First-principles data

Q: What does PBE+D3(BJ) give for Hg2SeTe in P3m1?
A: The cell volume V (4 atoms) is 130.9 Å³.

Q: What does PBE give for TiNbVN3 in C2?
A: The cell volume V is 117.3 Å³, the number of atoms in the cell is 12 and the volume per atom is 9.775 Å³.

Q: What does r2SCAN give for MnCo$_3$Al$_2$ in P4/mmm, #123?
A: The cell volume V is 69.05 Å³ and the number of atoms in the cell is 6.

Q: What does r2SCAN give for Pd$_2$Se in Pnma, #62?
A: The cell volume V is 399.4 Å³, the number of atoms in the cell is 24 and the volume per atom is 16.64 Å³.